Calculated properties

## tetragonal DyIr2Si2 (P4/nmm)
r2SCAN meta-GGA results
remark: 4f moments left out
net magnetic moment per f.u.: 0.00 Bohr magnetons

## Ru4Pt3 (I4/mmm)
r2SCAN meta-GGA results
net magnetic moment per f.u.: 0.00 Bohr magnetons

## monoclinic PtPdNi2 (C2/m)
DFT-LDA results
remark: another spin order may be lower
magnetic moment per formula unit: 1.99 μB

## monoclinic RbNaNiO2 (C2/m)
PBE+U results
net moment per formula unit: 0.00 μB

## orthorhombic FePt2Mn (Pmmm)
HSE06 hybrid DFT results
remark: not the ground state; doubtful: it relaxed to a cell whose proportions differ from the given one's by over 8%
total magnetic moment: 8.51 μB per formula unit

## Co7Ir3 (P3m1)
r2SCAN meta-GGA results
remark: another spin order may be lower
magnetic moment: 14.58 μB per formula unit

## monoclinic RuAg2S2F4 (C2/m)
rev-vdW-DF2 results
remark: another spin order may be lower
magnetic moment: 1.21 μB per formula unit

## orthorhombic Mn2VO5 (Pnma)
r2SCAN+U results
total magnetic moment per formula unit: 4.0 μB

## orthorhombic TiV2CrN4 (Cmmm)
r2SCAN meta-GGA results
remark: doubtful: the run may have ended in a false, metastable or unconverged electronic or spin state; another spin order may be lower
magnetic moment: 5.10 μB/formula unit

## rhombohedral Li2ZrTeO6 (R3)
r2SCAN meta-GGA results
net magnetic moment: 0.00 μB/formula unit

## trigonal RbNaBeF4 (P3m1)
r2SCAN meta-GGA results
total spin moment: 0.00 μB per formula unit

## trigonal Sc6C2O2N (P-3m1)
r2SCAN meta-GGA results
magnetic moment: 0.00 μB per formula unit

## Sb32O45 (R3m)
r2SCAN+rVV10 results
total spin moment: 0.00 μB/formula unit

## orthorhombic W2Ir2PtB5 (Imm2)
r2SCAN meta-GGA results
net moment: 0.00 μB/formula unit

## rhombohedral SrGa2Si2As2 (R-3m)
r2SCAN+rVV10 results
total magnetic moment per formula unit: 0.00 μB

## tetragonal Fe4Ir2GaSn (P-4m2)
DFT (PBEsol) results
remark: another spin order may be lower
magnetic moment: 10.14 μB/formula unit

## monoclinic CuF2 (C2/m)
r2SCAN meta-GGA results
magnetic moment per formula unit: 0.00 μB

## orthorhombic Ti5TaCo6 (Cmmm)
DFT (PBEsol) results
total magnetic moment per formula unit: 4.91 μB

## Fe5Ge (Cmmm)
DFT (PBEsol) results
remark: doubtful: it relaxed to a cell whose proportions differ from the given one's by over 8%
total magnetic moment: 8.77 μB per formula unit

## Mg5Tl2Ga (I4/mcm)
r2SCAN meta-GGA results
net magnetic moment per f.u.: 0.00 Bohr magnetons

## tetragonal Ti2NbH2 (I4/mmm)
r2SCAN meta-GGA results
net moment per formula unit: 0.00 μB

## cubic CrN (F-43m)
r2SCAN meta-GGA results
net magnetic moment: 2.13 μB/formula unit

## orthorhombic MgPdCu (Ama2)
r2SCAN meta-GGA results
net magnetic moment: 0.00 μB per formula unit

## rhombohedral Ni3TeO6 (R3)
vdW-DF3-opt2 results
net moment: 2.0 μB/formula unit